Calculated properties

CoNb2N3 [P63/mcm]
functional: DFT (r2SCAN)
shear modulus: 130 GPa
Young's modulus: 338 GPa

In2Te3 [Cc, #9]
functional: r2SCAN+rVV10
shear modulus: 13.5 GPa
Young's modulus: 34.2 GPa
Poisson ratio: 0.26
density: 5.63 g/cm³
hydrostatic bulk modulus: 24.0 GPa
universal anisotropy index: 0.45
expt.: In2Te3 (F-43m): density = 5.75 g/cm³

PdPt3Th2Se8 [P-1]
functional: r2SCAN+rVV10
shear modulus: 18 GPa
Young's modulus: 49 GPa

Y2ON [R-3m, #166]
functional: DFT (r2SCAN)
shear modulus: 111 GPa
Young's modulus: 272 GPa
Poisson ratio: 0.22
density: 6.08 g/cm³
hydrostatic bulk modulus: 164 GPa
universal anisotropy index: 0.08

Ba3O7Te2 [P-1, #2]
functional: DFT (r2SCAN)
shear modulus: 16 GPa
Young's modulus: 42 GPa

KSn4(PO4)3 [R3c]
functional: DFT (r2SCAN)
shear modulus: 15.4 GPa
Young's modulus: 34.7 GPa
Poisson ratio: 0.13
density: 3.87 g/cm³
hydrostatic bulk modulus: 15.4 GPa
universal anisotropy index: 0.03
expt.: density = 3.999 g/cm³ (X-ray density, X-ray diffraction)

Cu2AgGeSe4 [I-42m, #121]
functional: DFT (r2SCAN)
shear modulus: 18.4 GPa
Young's modulus: 50.4 GPa
Poisson ratio: 0.37
density: 5.76 g/cm³
hydrostatic bulk modulus: 65.5 GPa
universal anisotropy index: 1.1

Sc4Sr3O9 [R3, #146]
functional: DFT (r2SCAN)
shear modulus: 63 GPa
Young's modulus: 163 GPa

TaZr2Si2 [P4/mbm, #127]
functional: DFT (r2SCAN)
shear modulus: 116 GPa
Young's modulus: 282 GPa
Poisson ratio: 0.22
density: 7.91 g/cm³
hydrostatic bulk modulus: 164 GPa
universal anisotropy index: 0.20

Pb3Sb8 [R-3m, #166]
functional: DFT (LDA)
shear modulus: 28 GPa
Young's modulus: 70 GPa

MnSc2C2 [C2/m, #12]
functional: DFT (r2SCAN)
shear modulus: 83.4 GPa
Young's modulus: 202 GPa
Poisson ratio: 0.21
density: 4.11 g/cm³
hydrostatic bulk modulus: 117 GPa
universal anisotropy index: 0.25

AgCuTi2 [P4mm, #99]
functional: DFT (r2SCAN)
shear modulus: 59.6 GPa
Young's modulus: 156 GPa
Poisson ratio: 0.31
density: 7.17 g/cm³
hydrostatic bulk modulus: 135 GPa
universal anisotropy index: 1.1

Ta2Te [C2/m, #12]
functional: DFT (r2SCAN)
shear modulus: 56.4 GPa
Young's modulus: 145 GPa
Poisson ratio: 0.29
density: 13.1 g/cm³
hydrostatic bulk modulus: 111 GPa